First-principles data

Formula & Symmetry & Theory & Result \\
\hline
YSb2O4Cl & P4/mmm & LAK & cell volume V 129.7 Å³; number of formula units Z 1 \\
ordered WSi0.5Ge1.5 & Amm2 & DFT (PBE) & cell volume V (12 atoms) 179.9 Å³ \\
BaSr3Li4Sb4 & C2/m & BLYP & cell volume V (24 atoms) 737.3 Å³; volume per atom 30.72 Å³ \\
dipotassium disilicate & Cc & optB88-vdW & cell volume V 1645 Å³; number of formula units Z 12; volume per atom 15.23 Å³ \\
Al3InP2As2 & Cm & r2SCAN+D3(BJ) & cell volume V 361.6 Å³; number of atoms in the cell 16; volume per atom 22.60 Å³ \\
Al3InZnAs4Se & P1 & hybrid DFT (HSE06) & cell volume V 719.7 Å³; number of formula units Z 3; volume per atom 23.99 Å³ \\
Zr3Sc6SO2 & C2/m & DFT (r2SCAN) & cell volume V 457.2 Å³; number of formula units Z 2; volume per atom 19.05 Å³ \\
HfPb2O6 & Pbcn & HSE06+D3 & cell volume V 460.8 Å³; number of atoms in the cell 36 \\
KNbB2O6 & R-3 & optB86b-vdW & cell volume V (hexagonal axes, 30 atoms) 372.6 Å³ \\
MgGa2Te4 & I-4 & DFT (r2SCAN) & cell volume V (Z = 2) 457.7 Å³; volume per atom 32.69 Å³ \\
Al4Ga2ZnY & P4/mmm & DFT (LDA) & cell volume V 143.2 Å³; number of formula units Z 1 \\
PaInO4 & P4122 & DFT (r2SCAN) & cell volume V 611.0 Å³; number of atoms in the cell 48 \\